1. P43212 ZnP2(001) on P-3m1 TiS2(0001): r2SCAN+rVV10 with HSE06 band edges valence-band offset (ZnP2 minus TiS2) -0.30 eV, conduction-band offset (ZnP2 minus TiS2) 1.22 eV
2. cubic ruthenium disulfide (100) deposited on tetragonal AlGaAs2(001) [zincblende (100)]: r2SCAN+rVV10 with HSE06 band edges valence-band offset (RuS2 minus AlGaAs2) -0.883 eV, conduction-band offset (RuS2 minus AlGaAs2) -0.884 eV
3. cubic gallium phosphide (110) deposited on monoclinic Bi2In4S9(100): r2SCAN+rVV10 with HSE06 band edges valence-band offset (GaP minus Bi2In4S9) 2.04 eV, conduction-band offset (GaP minus Bi2In4S9) 1.95 eV
4. cubic barium oxide (100) deposited on trigonal lanthanum oxysulfide (01-11): r2SCAN+rVV10 with HSE06 band edges valence-band offset (BaO minus La2O2S) -0.12 eV, conduction-band offset (BaO minus La2O2S) -0.98 eV
5. P63/mmc CuScO2(10-10) on I4/mmm Bi2O2Se(101): r2SCAN+rVV10 with HSE06 band edges valence-band offset (CuScO2 minus Bi2O2Se) -0.669 eV, conduction-band offset (CuScO2 minus Bi2O2Se) 2.03 eV
6. F-43m LiZnP(110) on I-42d CuGaSe2(110): r2SCAN+rVV10 with HSE06 band edges valence-band offset (LiZnP minus CuGaSe2) 0.246 eV, conduction-band offset (LiZnP minus CuGaSe2) 0.734 eV
7. monoclinic HZO(001) [ferroelectric hafnia (100)] deposited on orthorhombic disilicon dinitride oxide (110): r2SCAN+rVV10 with HSE06 band edges valence-band offset (HfZrO4 minus Si2N2O) -1.46 eV, conduction-band offset (HfZrO4 minus Si2N2O) -2.39 eV
8. tetragonal barium molybdate (001) deposited on cubic aluminum phosphide (100): r2SCAN+rVV10 with HSE06 band edges valence-band offset (BaMoO4 minus AlP) -4.21 eV, conduction-band offset (BaMoO4 minus AlP) -0.95 eV
9. F-43m AlAs(110) on P-4m2 InGaP2(100) [zincblende (110)], fit 3: HSE06 (remark: this method missed its lab check) valence-band offset (AlAs minus InGaP2) -0.16 eV, conduction-band offset (AlAs minus InGaP2) 0.02 eV
10. tetragonal lanthanum oxytelluride (102) deposited on orthorhombic barium titanate (100): r2SCAN+rVV10 with HSE06 band edges valence-band offset (La2O2Te minus BaTiO3) 2.62 eV, conduction-band offset (La2O2Te minus BaTiO3) 1.72 eV
11. tetragonal hafnium oxide (001) deposited on palmierite-type strontium orthovanadate (01-12): r2SCAN+rVV10 with HSE06 band edges valence-band offset (HfO2 minus Sr3V2O8) 0.41 eV, conduction-band offset (HfO2 minus Sr3V2O8) 1.48 eV
12. hexagonal aluminum nitride (11-20) deposited on orthorhombic lanthanum chromite (110): r2SCAN+rVV10 with HSE06 band edges valence-band offset (AlN minus LaCrO3) 0.50 eV, conduction-band offset (AlN minus LaCrO3) 1.74 eV
13. Fd-3m Si(111) on R-3m Sb2Te3(0001): r2SCAN+rVV10 with HSE06 band edges valence-band offset (Si minus Sb2Te3) -0.108 eV, conduction-band offset (Si minus Sb2Te3) 0.796 eV
14. Fm-3m MgO(100) on I4/mmm CaO2(001): r2SCAN+rVV10 with HSE06 band edges valence-band offset (MgO minus CaO2) 0.0812 eV, conduction-band offset (MgO minus CaO2) 1.66 eV
15. Pna21 ZnSiN2(010) on Ibam Ba2ZnSb2(010): r2SCAN+rVV10 with HSE06 band edges valence-band offset (ZnSiN2 minus Ba2ZnSb2) -2.29 eV, conduction-band offset (ZnSiN2 minus Ba2ZnSb2) 1.97 eV
16. P42/mnm NiF2(100) on Pm-3m SrTiO3(110): r2SCAN+rVV10 with HSE06 band edges valence-band offset (NiF2 minus SrTiO3) -0.50 eV, conduction-band offset (NiF2 minus SrTiO3) 2.15 eV